Calculated properties

Compound	Symmetry	Functional	Result
TmTlSe₂	R-3m	r²SCAN+rVV10	nearest neighbours (Tm–Se) 2.82 Å; nearest neighbours (Tl–Se) 3.28 Å
CuHgSeBr	Pmma	r²SCAN+rVV10	nearest neighbours (Cu–Se) 2.39 Å; nearest neighbours (Cu–Br) 2.44 Å; nearest neighbours (Hg–Se) 2.51 Å
SrP3N6H	P21/c	r2SCAN meta-GGA	nearest neighbours (N–H) 1.03 Å; nearest neighbours (P–N) 1.60 Å; nearest neighbours (Sr–N) 2.58 Å
CeNa₆O₅	I4mm	r2SCAN meta-GGA	nearest neighbours (Ce–O) 2.22 Å; nearest neighbours (Na–O) 2.23 Å
Fr2NaDyI6	Fm-3m	r²SCAN+rVV10	nearest neighbours (Dy–I) 2.99 Å; nearest neighbours (Na–I) 3.07 Å; nearest neighbours (Fr–I) 4.29 Å
ZrRhIn5	P4/mmm	r2SCAN meta-GGA	nearest neighbours (Rh–In) 2.72 Å; nearest neighbours (In–In) 2.99 Å; nearest neighbours (Zr–In) 3.14 Å
Ga₂SrAs₂O₇	R32	r2SCAN meta-GGA	nearest neighbours (Ga–O) 1.76 Å; nearest neighbours (As–O) 1.79 Å; nearest neighbours (Sr–O) 2.59 Å
GaFeCu₂	P4/mmm	r2SCAN meta-GGA	nearest neighbours (Cu–Cu) 2.57 Å; nearest neighbours (Fe–Ga) 2.57 Å
LiPuCl5	C2/c	r²SCAN+U	nearest neighbours (Li–Cl) 2.36 Å; nearest neighbours (Pu–Cl) 2.57 Å
Ag₃Pd₂	P4/mmm	r2SCAN meta-GGA	nearest neighbours (Pd–Ag) 2.75 Å; nearest neighbours (Ag–Ag) 2.82 Å
IrCo₄Nb	F-43m	r2SCAN meta-GGA	nearest neighbours (Co–Co) 2.35 Å; nearest neighbours (Co–Ir) 2.77 Å; nearest neighbours (Nb–Co) 2.77 Å
CuPd₁₄Si	Amm2	r2SCAN meta-GGA	nearest neighbours (Pd–Si) 2.46 Å; nearest neighbours (Pd–Cu) 2.52 Å; nearest neighbours (Pd–Pd) 2.67 Å
Zn₂Ni₂₁B₆	Fm-3m	r2SCAN meta-GGA	nearest neighbours (Ni–B) 2.05 Å; nearest neighbours (Ni–Ni) 2.38 Å; nearest neighbours (Ni–Zn) 2.39 Å
TcNbS₄	Pm	r²SCAN+rVV10	nearest neighbours (Tc–S) 2.39 Å; nearest neighbours (Nb–S) 2.43 Å
AlTiZr₂	P4/mmm	r2SCAN meta-GGA	nearest neighbours (Zr–Al) 3.01 Å; nearest neighbours (Zr–Ti) 3.01 Å
VRb₂S₃	Cmcm	r²SCAN+rVV10	nearest neighbours (V–S) 2.16 Å; nearest neighbours (Rb–S) 3.29 Å